DFT results

1. Ru2CoNi in R-3m: r²SCAN (remark: doubtful) formation energy per atom 0.20 eV atom⁻¹
2. Pd4Cu3Al2 in I4/mmm: r²SCAN formation energy per atom -0.54 eV atom⁻¹
3. TlPuO3(SeO3) in P1: r²SCAN formation energy per atom -1.56 eV atom⁻¹
4. AgCuIn2S4 in I-42m: r2SCAN+D4 (remark: doubtful: it includes the strain energy of another functional's geometry) formation energy per atom -0.64 eV atom⁻¹